{"formula": "amorphous 28.6Ga2O3·49.6SnO2·21.8In2O3", "xc": "r2SCAN+rVV10", "remark": "a learned potential made the glass; this method failed its lab check; its conductivities tend to be low", "100 K thermal conductivity by the Allen-Feldman (AF) method [W/m·K]": 0.432, "150 K thermal conductivity by the Allen-Feldman (AF) method [W/m·K]": 0.576, "200 K thermal conductivity by the Allen-Feldman (AF) method [W/m·K]": 0.676, "250 K thermal conductivity by the Allen-Feldman (AF) method [W/m·K]": 0.746, "400 K thermal conductivity by the Allen-Feldman (AF) method [W/m·K]": 0.857, "500 K thermal conductivity by the Allen-Feldman (AF) method [W/m·K]": 0.891}
{"formula": "a-Si77N11H12 (2.346 g/cc)", "xc": "r2SCAN+rVV10", "remark": "a learned potential made the glass; this method failed its lab check; its conductivities tend to be low", "100 K thermal conductivity by the Allen-Feldman (AF) method [W/m·K]": 0.407, "150 K thermal conductivity by the Allen-Feldman (AF) method [W/m·K]": 0.540, "200 K thermal conductivity by the Allen-Feldman (AF) method [W/m·K]": 0.618, "250 K thermal conductivity by the Allen-Feldman (AF) method [W/m·K]": 0.665, "400 K thermal conductivity by the Allen-Feldman (AF) method [W/m·K]": 0.728, "500 K thermal conductivity by the Allen-Feldman (AF) method [W/m·K]": 0.746}
{"formula": "amorphous Ga41Sn38Zn21 oxide", "xc": "r2SCAN+rVV10", "remark": "a learned potential made the glass; this method failed its lab check; its conductivities tend to be low", "100 K thermal conductivity by the Allen-Feldman (AF) method [W/m·K]": 0.454, "150 K thermal conductivity by the Allen-Feldman (AF) method [W/m·K]": 0.602, "200 K thermal conductivity by the Allen-Feldman (AF) method [W/m·K]": 0.704, "250 K thermal conductivity by the Allen-Feldman (AF) method [W/m·K]": 0.775, "400 K thermal conductivity by the Allen-Feldman (AF) method [W/m·K]": 0.886, "500 K thermal conductivity by the Allen-Feldman (AF) method [W/m·K]": 0.920}
{"formula": "amorphous 61HfO2·13Al2O3·26SrO", "xc": "r2SCAN+rVV10", "remark": "a learned potential made the glass; this method failed its lab check; its conductivities tend to be low", "600 K thermal conductivity by the Allen-Feldman (AF) method [W/m·K]": 0.824}